DFT results

compound	space group	theory	result
CoRh6Pt2	No. 12	DFT (r2SCAN)	Co 3d projected DOS at the Fermi level (states/eV per Co atom) 0.98; Rh 4d projected DOS at the Fermi level (states/eV per Rh atom) 1.35; Pt 5d projected DOS at the Fermi level (states/eV per Pt atom) 0.76
TiRuIrIn	No. 216	DFT (r2SCAN)	Ti 3d projected DOS at the Fermi level (states/eV per Ti atom) 0.027; Ru 4d projected DOS at the Fermi level (states/eV per Ru atom) 0.12; Ir 5d projected DOS at the Fermi level (states/eV per Ir atom) 0.088; In 5s projected DOS at the Fermi level (states/eV per In atom) 0.00; In 5p projected DOS at the Fermi level (states/eV per In atom) 0.008